Calculated properties

r²SCAN predicts that CsZnBP₂O₈ (space group P1̄) has an average phonon frequency of the Cs atoms of 52 cm^-1, an average phonon frequency of the Zn atoms of 190 cm^-1, an average phonon frequency of the B atoms of 836 cm^-1, an average phonon frequency of the P atoms of 651 cm^-1 and an average phonon frequency of the O atoms of 543 cm^-1.

PBEsol+D3(BJ) predicts that a (001)-oriented rock-salt potassium bromide surface (9.8 Å slab) has an E_vac − E_VBM of 5.72 eV. Experiment gives KBr (Fm-3m) a surface ionisation energy of 8.37 eV (photoelectric threshold).

r²SCAN+U+rVV10 predicts that Al₂TiBr₈ (space group Pnnm) has a maximum local spin magnetic moment μ_spin within a sphere of 1.63 μB and a ΔE (lowest non-altermagnetic order minus lowest altermagnetic order) of -1.6 meV per magnetic atom.

rev-vdW-DF2 gives TiPt₂Al (space group P4/mmm) (under biaxial strain of -2% in the (001) plane) a lowest q = 0 optical phonon frequency ν_opt (minus sign if imaginary) of 76.43 cm^-1.

r²SCAN+rVV10 gives LiTl₂RhCl₆ (space group P3̄m1) an average electron effective mass of 1.50 m_0.

HSE gives VWS₂Te₂ (space group P6̄m2) a theoretical E_gap of 0.00 eV.

r²SCAN predicts that Ta5Ga2Sn (space group Fmmm) has an ε2^inter(3 eV) of 17 and an ε2^inter(5 eV) of 11.

r²SCAN predicts that Sc2InAl (space group P4/mmm) has a small-sphere absorption in water over the 400–700 nm range of 16 μm²/μm³ and a small-sphere absorption in water over the 700–1350 nm range of 6.8 μm²/μm³.

r²SCAN predicts that WMnB (space group Pmma) has a net magnetization of 0.00 μ_B/atom.

r²SCAN predicts that YScS3 (space group Pnma) has a conduction-band Fröhlich electron–phonon coupling constant of 1.84, an e⁻ polaron binding energy of 79 meV, an electron-polaron mass m_pol of 1.8 m_0, a dimensionless Fröhlich hole–phonon coupling constant of 1.36, a hole-polaron binding energy Eb of 58 meV and a polaron effective mass mp* (holes) of 0.79 m_0.

r²SCAN+rVV10 predicts that Sc₂₇Os₉C₃₄ (space group Cm) has a formation energy per atom of -0.55 eV atom⁻¹.

r²SCAN gives LiCu3ZrS4 (space group P-43m) an average electron effective mass of 1.10 m_0.

r²SCAN+rVV10 predicts that C₁₆H₁₈ClN₃O₂ (space group P1̄) has a valence-band separation Ev1 − Ev2 of 0.26 eV.

r²SCAN gives GdOs₂Al₂B (space group P4/mmm) a λ at the reflectance dip of 420 nm and a dip reflectance of 33 %.

strained cells' levels (r²SCAN, without spin-orbit coupling) gives Zn₃TeSe₂ (space group Cc) (temperature: 900, bands: hse06, carriers: holes, doping: 19) a hole deformation potential Ξh of 2.0 eV.

r²SCAN+U predicts that Ba₃Mn₂ZrO₉ (space group P6₃/mmc) has an average spin moment ms per Mn site including the moments it induces of 3 μB.

r²SCAN predicts that ScPd₂B (space group P6₂22) has a formation energy per atom of -0.68 eV atom⁻¹.

r²SCAN gives K₂PaTeO₆ (space group P4mm) a luminous transmittance T_lum for a 10 nm thin film of 90 %, a width of the photon-energy range with hyperbolic dispersion of 0.71 eV and a mean imaginary part of the interband dielectric function from 800 to 2500 nm of 0.00.

r²SCAN gives NbNi₂Pd (space group Pmmn) an ε2^inter(0.5 eV) of 38, an ε2^inter(0.75 eV) of 34, an ε2^inter(1 eV) of 34, an ε2^inter(1.25 eV) of 34, an ε2^inter(1.5 eV) of 36 and an ε2^inter(2 eV) of 33.

r²SCAN + SOC predicts that mobile holes (h⁺) in alpha-beryllium diiodide (space group Ibam) has a thermopower at 300 K for a doping level of 1e+18 cm⁻³ of 487 μV K⁻¹, a thermopower at 300 K for a doping level of 1e+19 cm⁻³ of 294 μV K⁻¹, a thermopower at 300 K for a doping level of 1e+20 cm⁻³ of 139 μV K⁻¹ and a thermopower at 300 K for a doping level of 1e+21 cm⁻³ of 72 μV K⁻¹.

r²SCAN gives YNi₂Sn₂ (space group I4/mmm) a partial DOS of Y 4d states at EF per eV and Y atom of 0.83, a partial DOS of Ni 3d states at EF per eV and Ni atom of 0.71, a partial DOS of Sn 5s states at EF per eV and Sn atom of 0.043 and a partial DOS of Sn 5p states at EF per eV and Sn atom of 0.32.

r²SCAN predicts that K3B6O10Cl (space group R3m) has an upper-bound estimate of the polarization reversal barrier Eb of 483 meV/atom, an intrinsic coercive field Ec (upper bound) of 738 MV/cm and an energy of the nonpolar reference structure relative to the polar phase of 483 meV/atom.

r²SCAN predicts that Ag5ZnAl2 (space group Pbam) has a real part of the relative permittivity at 633 nm of -16 and an absorptive part ε2 of the complex permittivity for 633 nm light of 26.

r²SCAN predicts that CaGe(SO₄)₃ (space group R3c) has an average phonon frequency of the Ca atoms of 228 cm^-1, an average phonon frequency of the Ge atoms of 266 cm^-1, an average phonon frequency of the S atoms of 696 cm^-1 and an average phonon frequency of the O atoms of 522 cm^-1.